Simulation summary

We ran PET-OMat-S (machine-learned potential) on Ca2AuGa in Fm-3m, #225 and found that its unit cell volume (Z = 4) is 389.6 Å³ and its volume per atom is 24.35 Å³.

We ran PBE on Pt2Si in P63/mmc, #194 and found that its unit cell volume (6 atoms) is 91.09 Å³.

We ran PBEsol on cubic ZrO2 and found that its unit cell volume (12 atoms) is 129.9 Å³.

We ran r2SCAN on ordered ZnGe0.5Si0.5As2 in I-4, #82 and found that its unit cell volume (16 atoms) is 351.8 Å³.

When Cs2MgPd3Tl4 in R-3m is calculated with r2SCAN, the unit cell volume (hexagonal axes, 30 atoms) is 912.3 Å³ and the volume per atom is 30.41 Å³.

We ran HSE06 on Rb2SrCaAsP in Pm and found that its unit cell volume is 436.8 Å³, its number of formula units Z is 2 and its volume per atom is 36.40 Å³.

We ran LDA on vacancy-ordered double perovskite Rb2TiCl6 and found that its unit cell volume (36 atoms) is 883.1 Å³.

When La4Ga2Al in R-3m is calculated with r2SCAN, the unit cell volume (hexagonal axes, Z = 3) is 622.0 Å³.

We ran HSE06 on LiLa2AuO2Te2 in P-4m2, #115 and found that its unit cell volume (8 atoms) is 172.9 Å³.

When Zr6FeAs2 in P-62m, #189 is calculated with r2SCAN+rVV10, the unit cell volume (Z = 1) is 172.5 Å³.

We ran r2SCAN on NiSbO4 in I41md, #109 and found that its unit cell volume (Z = 4) is 252.0 Å³.

When PtGeSi in Imm2, #44 is calculated with r2SCAN, the unit cell volume is 97.40 Å³ and the number of formula units Z is 2.

When Heusler Cu2NiSn is calculated with LDA, the unit cell volume (Z = 4) is 205.9 Å³.

When InGaPAs in Pmm2 is calculated with r2SCAN, the unit cell volume (4 atoms) is 96.65 Å³.

We ran Stillinger-Weber (force field) on Cd2Zn5S5Se2 in R3m and found that its unit cell volume (hexagonal axes, 42 atoms) is 925.7 Å³ and its volume per atom is 22.04 Å³.

We ran PBEsol on B2 TiZn and found that its unit cell volume is 29.78 Å³ and its number of atoms in the cell is 2.

We ran MACE-MPA-0 (machine-learned potential) on Cd2Hg2ZnSTe4 in Cm, #8 and found that its unit cell volume is 662.8 Å³ and its number of formula units Z is 2.

We ran SevenNet-0 (machine-learned potential) on Ca5N2S2 in C2/m, #12 and found that its unit cell volume (Z = 2) is 380.3 Å³.

We ran r2SCAN on NiNb3S6 in P6322, #182 and found that its unit cell volume is 349.0 Å³ and its number of formula units Z is 2.

We ran PET-OMAD-S (machine-learned potential) on HfTaN2 in P-6m2, #187 and found that its unit cell volume (Z = 1) is 43.41 Å³.

We ran MACE-MPA-0+D3(BJ) (machine-learned potential) on C4H8N2O3 in P21, #4 and found that its unit cell volume is 283.8 Å³ and its number of atoms in the cell is 34.

We ran MACE-MPA-0 (machine-learned potential) on Lu2Fe2O3Se2 in I4/mmm, #139 and found that its unit cell volume is 290.2 Å³ and its number of formula units Z is 2.

We ran PBE on KLiNb2O6 in R32 and found that its unit cell volume (hexagonal axes, 30 atoms) is 368.8 Å³.

We ran r2SCAN on AlB3P4 in R3m, #160 and found that its unit cell volume (hexagonal axes, Z = 3) is 328.6 Å³ and its volume per atom is 13.69 Å³.